Simulation summary

- hexagonal PtPd3 (P-6m2, no. 187): LDA (VWN) density of states within about 0.2 eV of the Fermi level 2.081 states/eV per atom, mean Fermi velocity 2.519 10⁵ m/s
- Ca3Ag7Ga4 (C2/m): r2SCAN width of hyperbolic range 0.00 eV, mean interband ε2 from 800 to 2500 nm 45
- tetragonal Pd2Cu3 (P4/m, no. 83): r2SCAN net magnetic moment 0.00 μB/atom
- tetragonal BaMn2P2 (I4/mmm, no. 139): GW (G0W0@r2SCAN) computed band gap 0.55 eV